DFT results

Ba8Sr2Zn in Immm; DFT-r2SCAN; m(Sr) 0.05 μB; m(Zn) 0.10 μB
HfVZn4 in F-43m; DFT-r2SCAN; m(Hf) 0.05 μB; m(V) 2.47 μB
RbCaPuCl6 in P-31c; r2SCAN+U; m(Pu) 4.72 μB
MgPu2Br6 in C2/m; r2SCAN+rVV10; m(Pu) 5.26 μB